{"compound": "ZrRhPdCu", "space_group": "F-43m", "method": "DFT-r2SCAN", "plasma energy ħω_p [eV]": 4.10, "Fermi-surface rms average of v_F [×10⁵ m/s]": 4.68, "ρ·λ [×10⁻¹⁶ Ω m²]": 15.1}
{"compound": "Na2PdCl5", "space_group": "Cmcm", "method": "r2SCAN+rVV10", "plasma energy ħω_p [eV]": 2.36, "Fermi-surface rms average of v_F [×10⁵ m/s]": 8.38, "ρ·λ [×10⁻¹⁶ Ω m²]": 73.8, "lowest Drude plasma frequency [eV]": 0.10, "max. plasma freq. [eV]": 4.08, "figure of merit ρλ along the optimal transport axis [×10⁻¹⁶ Ω m²]": 24.7}
{"compound": "Mg3Ti2Al18", "space_group": "Fd-3m", "method": "DFT-r2SCAN", "plasma energy ħω_p [eV]": 2.88, "Fermi-surface rms average of v_F [×10⁵ m/s]": 3.91, "ρ·λ [×10⁻¹⁶ Ω m²]": 26.4}
{"compound": "Zr3NbIn2", "space_group": "Cmmm", "method": "DFT-r2SCAN", "plasma energy ħω_p [eV]": 2.05, "Fermi-surface rms average of v_F [×10⁵ m/s]": 2.42, "ρ·λ [×10⁻¹⁶ Ω m²]": 31.3, "lowest Drude plasma frequency [eV]": 1.89, "max. plasma freq. [eV]": 2.22, "figure of merit ρλ along the optimal transport axis [×10⁻¹⁶ Ω m²]": 25.1}
{"compound": "SrCd2", "space_group": "Imma", "method": "DFT-r2SCAN", "plasma energy ħω_p [eV]": 3.75, "Fermi-surface rms average of v_F [×10⁵ m/s]": 5.20, "ρ·λ [×10⁻¹⁶ Ω m²]": 20.7, "lowest Drude plasma frequency [eV]": 3.38, "max. plasma freq. [eV]": 4.09, "figure of merit ρλ along the optimal transport axis [×10⁻¹⁶ Ω m²]": 19.5}
{"compound": "YCoGe3", "space_group": "I4mm", "method": "DFT-r2SCAN", "plasma energy ħω_p [eV]": 3.54, "Fermi-surface rms average of v_F [×10⁵ m/s]": 5.29, "ρ·λ [×10⁻¹⁶ Ω m²]": 21.7, "lowest Drude plasma frequency [eV]": 3.53, "max. plasma freq. [eV]": 3.56, "figure of merit ρλ along the optimal transport axis [×10⁻¹⁶ Ω m²]": 18.9}
{"compound": "TiMnRhPt", "space_group": "F-43m", "method": "DFT-r2SCAN", "plasma energy ħω_p [eV]": 4.38, "Fermi-surface rms average of v_F [×10⁵ m/s]": 3.88, "ρ·λ [×10⁻¹⁶ Ω m²]": 10.7, "current spin polarisation P [%]": 14}
{"compound": "Zr4Pd2In5", "space_group": "P2/m", "method": "DFT-r2SCAN", "plasma energy ħω_p [eV]": 2.64, "Fermi-surface rms average of v_F [×10⁵ m/s]": 3.50, "ρ·λ [×10⁻¹⁶ Ω m²]": 26.7, "lowest Drude plasma frequency [eV]": 1.89, "max. plasma freq. [eV]": 3.59, "figure of merit ρλ along the optimal transport axis [×10⁻¹⁶ Ω m²]": 15.0}
{"compound": "ScPdGa", "space_group": "Pnma", "method": "DFT-r2SCAN", "plasma energy ħω_p [eV]": 4.58, "Fermi-surface rms average of v_F [×10⁵ m/s]": 5.50, "ρ·λ [×10⁻¹⁶ Ω m²]": 13.4, "lowest Drude plasma frequency [eV]": 3.56, "max. plasma freq. [eV]": 5.56, "figure of merit ρλ along the optimal transport axis [×10⁻¹⁶ Ω m²]": 9.46}
{"compound": "Sc5Ag2", "space_group": "Ibam", "method": "DFT-r2SCAN", "plasma energy ħω_p [eV]": 1.32, "Fermi-surface rms average of v_F [×10⁵ m/s]": 1.44, "ρ·λ [×10⁻¹⁶ Ω m²]": 45.6, "lowest Drude plasma frequency [eV]": 1.27, "max. plasma freq. [eV]": 1.38, "figure of merit ρλ along the optimal transport axis [×10⁻¹⁶ Ω m²]": 41.3}
{"compound": "Sr2Ni5Cu12", "space_group": "R-3m", "method": "DFT-r2SCAN", "plasma energy ħω_p [eV]": 3.60, "Fermi-surface rms average of v_F [×10⁵ m/s]": 3.99, "ρ·λ [×10⁻¹⁶ Ω m²]": 16.4, "lowest Drude plasma frequency [eV]": 3.35, "max. plasma freq. [eV]": 4.06, "figure of merit ρλ along the optimal transport axis [×10⁻¹⁶ Ω m²]": 13.5}
{"compound": "Pd3Cu3Zn2", "space_group": "Pmmm", "method": "DFT-r2SCAN", "plasma energy ħω_p [eV]": 6.31, "Fermi-surface rms average of v_F [×10⁵ m/s]": 9.31, "ρ·λ [×10⁻¹⁶ Ω m²]": 12.0, "lowest Drude plasma frequency [eV]": 5.36, "max. plasma freq. [eV]": 7.11, "figure of merit ρλ along the optimal transport axis [×10⁻¹⁶ Ω m²]": 9.99}